Y2Ag3BiS6 (C2/m) by DFT-r2SCAN => principal EFG component Vzz at the Y site 2.35 ×10²¹ V/m², Y quadrupolar asymmetry parameter ηQ 0.16, principal EFG component Vzz at the Bi site 2.34 ×10²¹ V/m², Bi quadrupolar asymmetry parameter ηQ 0.71, Bi quadrupolar coupling magnitude 23.9 MHz, frequency of the uppermost Bi NQR line 3.81 MHz
C₆H₃KN₈O₉ (#2) by r²SCAN+rVV10 => principal EFG component Vzz at the K site 1.37 ×10²¹ V/m², K quadrupolar asymmetry parameter ηQ 0.98, K quadrupolar coupling magnitude 2.00 MHz, frequency of the uppermost K NQR line 1.15 MHz
CrFr₄Po₄ (#121) by r²SCAN+rVV10 => principal EFG component Vzz at the Fr site 10.5 ×10²¹ V/m², Fr quadrupolar asymmetry parameter ηQ 0.26, principal EFG component Vzz at the Cr site -0.197 ×10²¹ V/m², Cr quadrupolar asymmetry parameter ηQ 0.02, Cr quadrupolar coupling magnitude 0.716 MHz, frequency of the uppermost Cr NQR line 0.358 MHz
SrMg₃C₄O₁₂ (#155) by DFT-r2SCAN => principal EFG component Vzz at the Sr site -5.05 ×10²¹ V/m², Sr quadrupolar asymmetry parameter ηQ 0.00, Sr quadrupolar coupling magnitude 37.2 MHz, frequency of the uppermost Sr NQR line 6.20 MHz, principal EFG component Vzz at the Mg site 0.41 ×10²¹ V/m², Mg quadrupolar asymmetry parameter ηQ 0.18
HfVW (Imma) by DFT-r2SCAN => principal EFG component Vzz at the Hf site -2.63 ×10²¹ V/m², Hf quadrupolar asymmetry parameter ηQ 0.77, Hf quadrupolar coupling magnitude 214 MHz, frequency of the uppermost Hf NQR line 43.0 MHz, principal EFG component Vzz at the V site -1.71 ×10²¹ V/m², V quadrupolar asymmetry parameter ηQ 0.15
GaRbGeSe₃ (#63) by r²SCAN+rVV10 => principal EFG component Vzz at the Rb site 2.20 ×10²¹ V/m², Rb quadrupolar asymmetry parameter ηQ 0.10, Rb quadrupolar coupling magnitude 7.09 MHz, frequency of the uppermost Rb NQR line 3.55 MHz, principal EFG component Vzz at the Ga site -6.82 ×10²¹ V/m², Ga quadrupolar asymmetry parameter ηQ 0.38
Sc4RuBi (C2/c) by DFT-r2SCAN => principal EFG component Vzz at the Ru site -12.0 ×10²¹ V/m², Ru quadrupolar asymmetry parameter ηQ 0.16, Ru quadrupolar coupling magnitude 134 MHz, frequency of the uppermost Ru NQR line 39.9 MHz, principal EFG component Vzz at the Bi site 29.3 ×10²¹ V/m², Bi quadrupolar asymmetry parameter ηQ 0.25
SnGaCa₂N (#11) by DFT-r2SCAN => principal EFG component Vzz at the Ga site 17.2 ×10²¹ V/m², Ga quadrupolar asymmetry parameter ηQ 0.44, Ga quadrupolar coupling magnitude 71.1 MHz, frequency of the uppermost Ga NQR line 36.6 MHz, principal EFG component Vzz at the Sn site 4.06 ×10²¹ V/m², Sn quadrupolar asymmetry parameter ηQ 0.85
MgBi₂O₅ (#14) by DFT-r2SCAN => principal EFG component Vzz at the Mg site -1.86 ×10²¹ V/m², Mg quadrupolar asymmetry parameter ηQ 0.76, Mg quadrupolar coupling magnitude 8.93 MHz, frequency of the uppermost Mg NQR line 2.46 MHz
SnNa₄S₄ (#114) by DFT-r2SCAN => principal EFG component Vzz at the Na site -0.83 ×10²¹ V/m², Na quadrupolar asymmetry parameter ηQ 0.52, Na quadrupolar coupling magnitude 2.08 MHz, frequency of the uppermost Na NQR line 1.09 MHz, principal EFG component Vzz at the Sn site 2.97 ×10²¹ V/m², Sn quadrupolar asymmetry parameter ηQ 0.00
CdNaCs₂F₆ (#225) by DFT-r2SCAN => principal EFG component Vzz at the Cs site 0.00 ×10²¹ V/m², principal EFG component Vzz at the Na site 0.00 ×10²¹ V/m², principal EFG component Vzz at the Cd site 0.00 ×10²¹ V/m², principal EFG component Vzz at the F site 12.9 ×10²¹ V/m², F quadrupolar asymmetry parameter ηQ 0.00
Y3Pd2Ge4 (C2/m) by DFT-r2SCAN => principal EFG component Vzz at the Pd site 9.57 ×10²¹ V/m², Pd quadrupolar asymmetry parameter ηQ 0.20, Pd quadrupolar coupling magnitude 153 MHz, frequency of the uppermost Pd NQR line 45.5 MHz
C₂H₂₀GaNO₁₄S₂ (#4) by r²SCAN+rVV10 => principal EFG component Vzz at the N site 1.95 ×10²¹ V/m², N quadrupolar asymmetry parameter ηQ 0.81, N quadrupolar coupling magnitude 0.966 MHz, frequency of the uppermost N NQR line 0.920 MHz, principal EFG component Vzz at the Ga site 1.09 ×10²¹ V/m², Ga quadrupolar asymmetry parameter ηQ 0.31
W3Se2S4 (P-6m2) by r²SCAN+rVV10 => principal EFG component Vzz at the Se site -6.95 ×10²¹ V/m², Se quadrupolar asymmetry parameter ηQ 0.00
CH₇N₉ (#14) by r²SCAN+rVV10 => principal EFG component Vzz at the C site 2.58 ×10²¹ V/m², C quadrupolar asymmetry parameter ηQ 0.12
Al₄Ga₃Zn (#44) by DFT-r2SCAN => principal EFG component Vzz at the Zn site 2.73 ×10²¹ V/m², Zn quadrupolar asymmetry parameter ηQ 0.85, Zn quadrupolar coupling magnitude 8.05 MHz, frequency of the uppermost Zn NQR line 2.18 MHz
K2UTiS6 (Cm) by DFT-r2SCAN => principal EFG component Vzz at the K site -0.24 ×10²¹ V/m², K quadrupolar asymmetry parameter ηQ 0.22, K quadrupolar coupling magnitude 0.350 MHz, frequency of the uppermost K NQR line 0.176 MHz, principal EFG component Vzz at the Ti site -1.09 ×10²¹ V/m², Ti quadrupolar asymmetry parameter ηQ 0.82
ZnNi₂Y₂ (#15) by DFT-r2SCAN => principal EFG component Vzz at the Y site 5.29 ×10²¹ V/m², Y quadrupolar asymmetry parameter ηQ 0.47, principal EFG component Vzz at the Ni site 4.16 ×10²¹ V/m², Ni quadrupolar asymmetry parameter ηQ 0.21, Ni quadrupolar coupling magnitude 16.3 MHz, frequency of the uppermost Ni NQR line 8.20 MHz
Er₂O₂S (#164) by DFT-r2SCAN => principal EFG component Vzz at the O site -1.66 ×10²¹ V/m², O quadrupolar asymmetry parameter ηQ 0.00, O quadrupolar coupling magnitude 1.03 MHz, frequency of the uppermost O NQR line 0.308 MHz, principal EFG component Vzz at the S site 1.80 ×10²¹ V/m², S quadrupolar asymmetry parameter ηQ 0.00
PuFeK₂O₆ (#225) by r²SCAN+U => principal EFG component Vzz at the K site 0.00 ×10²¹ V/m², principal EFG component Vzz at the Fe site 0.00 ×10²¹ V/m², principal EFG component Vzz at the Pu site 0.00 ×10²¹ V/m², principal EFG component Vzz at the O site 8.02 ×10²¹ V/m², O quadrupolar asymmetry parameter ηQ 0.00, O quadrupolar coupling magnitude 4.96 MHz
HfAgLiCl₆ (#163) by DFT-r2SCAN => principal EFG component Vzz at the Hf site 0.76 ×10²¹ V/m², Hf quadrupolar asymmetry parameter ηQ 0.00, Hf quadrupolar coupling magnitude 61.6 MHz, frequency of the uppermost Hf NQR line 13.2 MHz, principal EFG component Vzz at the Cl site 7.32 ×10²¹ V/m², Cl quadrupolar asymmetry parameter ηQ 0.70
AgSr₄ (#221) by DFT-r2SCAN => principal EFG component Vzz at the Ag site 0.00 ×10²¹ V/m²
CuGeO₃ (#148) by DFT-r2SCAN => principal EFG component Vzz at the Cu site -7.15 ×10²¹ V/m², Cu quadrupolar asymmetry parameter ηQ 0.05, Cu quadrupolar coupling magnitude 38.0 MHz, frequency of the uppermost Cu NQR line 19.0 MHz, principal EFG component Vzz at the Ge site 2.66 ×10²¹ V/m², Ge quadrupolar asymmetry parameter ηQ 0.97
Ag₂Pd₂Y₃ (#65) by DFT-r2SCAN => principal EFG component Vzz at the Pd site -12.5 ×10²¹ V/m², Pd quadrupolar asymmetry parameter ηQ 0.99, Pd quadrupolar coupling magnitude 200 MHz, frequency of the uppermost Pd NQR line 53.0 MHz, principal EFG component Vzz at the Ag site -7.42 ×10²¹ V/m², Ag quadrupolar asymmetry parameter ηQ 0.26
In₃Sc₅Y (#193) by DFT-r2SCAN => principal EFG component Vzz at the Y site 0.26 ×10²¹ V/m², Y quadrupolar asymmetry parameter ηQ 0.00, principal EFG component Vzz at the In site -4.05 ×10²¹ V/m², In quadrupolar asymmetry parameter ηQ 0.96, In quadrupolar coupling magnitude 75.5 MHz, frequency of the uppermost In NQR line 11.6 MHz
Bi₅SnIn₇ (#8) by r²SCAN+rVV10 => principal EFG component Vzz at the Sn site -1.71 ×10²¹ V/m², Sn quadrupolar asymmetry parameter ηQ 0.50
ScPdAs (P63mc) by DFT-r2SCAN => principal EFG component Vzz at the Sc site 0.82 ×10²¹ V/m², Sc quadrupolar asymmetry parameter ηQ 0.00, Sc quadrupolar coupling magnitude 4.37 MHz, frequency of the uppermost Sc NQR line 0.937 MHz, principal EFG component Vzz at the As site 5.58 ×10²¹ V/m², As quadrupolar asymmetry parameter ηQ 0.00
VSbP₂O₈ (#11) by r²SCAN+U => principal EFG component Vzz at the V site -11.5 ×10²¹ V/m², V quadrupolar asymmetry parameter ηQ 0.89, V quadrupolar coupling magnitude 14.5 MHz, frequency of the uppermost V NQR line 2.85 MHz, principal EFG component Vzz at the Sb site -27.3 ×10²¹ V/m², Sb quadrupolar asymmetry parameter ηQ 0.27
Sn₃Br₅F (#12) by r²SCAN+rVV10 => principal EFG component Vzz at the F site -5.64 ×10²¹ V/m², F quadrupolar asymmetry parameter ηQ 0.23
Pt₃MgLa₂Si₄ (#115) by DFT-r2SCAN => principal EFG component Vzz at the La site 5.25 ×10²¹ V/m², La quadrupolar asymmetry parameter ηQ 0.32, La quadrupolar coupling magnitude 26.1 MHz, frequency of the uppermost La NQR line 5.54 MHz, principal EFG component Vzz at the Mg site -0.83 ×10²¹ V/m², Mg quadrupolar asymmetry parameter ηQ 0.00
NiIr3 (P4/mmm) by DFT-r2SCAN => principal EFG component Vzz at the Ni site 2.91 ×10²¹ V/m², Ni quadrupolar asymmetry parameter ηQ 0.00, Ni quadrupolar coupling magnitude 11.4 MHz, frequency of the uppermost Ni NQR line 5.69 MHz
SnCr₂TlO₈ (#12) by r²SCAN+U => principal EFG component Vzz at the Sn site 1.60 ×10²¹ V/m², Sn quadrupolar asymmetry parameter ηQ 0.24